Simulation summary

tetragonal FePbGe (P4/mbm) was studied in PBEsol+DMFT, where its electronic heat capacity coefficient equals 60.39 mJ/(mol K²).